Task: estimate the hybrid DFT (HSE06) result for a randomly substituted solid solution of SrBiSbO6 (space group P-31m).
Answer: calculated band gap with SOC 3.29 eV, calculated smallest valence-to-conduction band separation at the same k-point 3.45 eV and calculated band gap bowing parameter 2.11 eV

Q: What does r2SCAN+rVV10 give for NaTiVTe4 (space group P1)?
A: The calculated band gap with SOC is 0.00 eV.

Q: What does hybrid DFT (HSE06) give for NiSn2Te2F2 (space group P-4m2)?
A: The calculated band gap with SOC is 0.00 eV.

Task: estimate the DFT (r2SCAN) result for Pa2Pt4BeSi3 (space group P-4m2).
Answer: calculated band gap with SOC 0.00 eV

Task: estimate the r2SCAN+rVV10 result for SrMgBi2 (space group P4/nmm).
Answer: calculated band gap with SOC 0.00 eV

Task: estimate the r2SCAN+rVV10 result for TiBi (space group P4/nmm).
Answer: calculated band gap with SOC 0.00 eV

Task: estimate the DFT (r2SCAN) result for FrAmO2 (space group P63/mmc).
Answer: calculated band gap with SOC 0.00 eV

Task: estimate the hybrid DFT (HSE06) result for a random alloy of Ca0.5Sr0.5SiO3 (space group P-1).
Answer: calculated band gap with SOC 6.33 eV and calculated band gap bowing parameter 0.26 eV

Task: estimate the hybrid DFT (HSE06) result for a randomly substituted solid solution of Sc0.5Y0.5AlO3 (space group Pnma).
Answer: calculated band gap with SOC 6.58 eV

Task: estimate the DFT (r2SCAN) result for YHf2NiCu2Al3 (space group Amm2).
Answer: calculated band gap with SOC 0.00 eV

Task: estimate the hybrid DFT (HSE06) result for a randomly substituted solid solution of (Zn0.1Mg0.9)2PN3 (space group Cmc21).
Answer: calculated band gap with SOC 4.92 eV, smallest direct gap among the calculated k-points 5.80 eV and calculated band gap bowing parameter 0.68 eV

Q: What does r2SCAN+rVV10 give for IrBi2 (space group P21/c)?
A: The calculated band gap with SOC is 0.00 eV.
When IrBi2 (P21/c) is measured, the band gap is 0 eV (monoclinic, a metal, no gap).

Task: estimate the DFT (r2SCAN) result for Sr5Pt2Ag2 (space group Cmce).
Answer: calculated band gap with SOC 0.00 eV

Task: estimate the hybrid DFT (HSE06) result for a randomly substituted solid solution of BaSi0.375Ge0.625O3 (space group P212121).
Answer: calculated band gap with SOC 5.66 eV, calculated smallest valence-to-conduction band separation at the same k-point 5.85 eV and calculated band gap bowing parameter 0.73 eV

Task: estimate the DFT (r2SCAN) result for TiIrAu (space group C2/m).
Answer: calculated band gap with SOC 0.00 eV

Task: estimate the hybrid DFT (HSE06) result for La2Ni3PtAs4 (space group P-4m2).
Answer: calculated band gap with SOC 0.00 eV

Q: What does r2SCAN+rVV10 give for BaCuBi3 (space group Pmn21)?
A: The calculated band gap with SOC is 0.00 eV.

Q: What does r2SCAN+U+rVV10 give for Cs4Bi2CuCl12 (space group C2/m)?
A: The calculated band gap with SOC is 0.90 eV.

Task: estimate the r2SCAN+U result for Cs4Ag3NpBr12 (space group Im-3m).
Answer: calculated band gap with SOC 0.00 eV

Q: What does r2SCAN+rVV10 give for BiSb4S8 (space group F-43m)?
A: The calculated band gap with SOC is 0.00 eV.

Q: What does DFT (r2SCAN) give for HfZr2Zn6 (space group P6/mmm)?
A: The calculated band gap with SOC is 0.00 eV.

Q: What does hybrid DFT (HSE06) give for LaIn3Te4 (space group R-3m)?
A: The calculated band gap with SOC is 0.00 eV.

Task: estimate the r2SCAN+rVV10 result for Ba3LaY2Te6 (space group C2/m).
Answer: calculated band gap with SOC 0.00 eV

Q: What does DFT (r2SCAN) give for W2Pd3Pt4 (space group C2/m)?
A: The calculated band gap with SOC is 0.00 eV.

Q: What does r2SCAN+U give for Am2TiVO6 (space group C2/m)?
A: The calculated band gap with SOC is 0.00 eV.

Q: What does DFT (r2SCAN) give for Ba4Mg3Au2 (space group C2/m)?
A: The calculated band gap with SOC is 0.00 eV.

Task: estimate the DFT (r2SCAN) result for TaW2 (space group P-3m1).
Answer: calculated band gap with SOC 0.00 eV

Q: What does hybrid DFT (HSE06) give for Y6MgTe8 (space group Fm-3m)?
A: The calculated band gap with SOC is 0.00 eV.

Q: What does DFT (r2SCAN) give for ordered Hf0.5Ti1.5Fe (space group P4/mmm)?
A: The calculated band gap with SOC is 0.00 eV.

Task: estimate the hybrid DFT (HSE06) result for a random alloy of Ag0.125Cu0.875InSe2 (space group I-42d).
Answer: calculated band gap with SOC 0.74 eV and calculated band gap bowing parameter 0.10 eV

Q: What does DFT (r2SCAN) give for ZrFeRuSn (space group F-43m)?
A: The calculated band gap with SOC is 0.00 eV.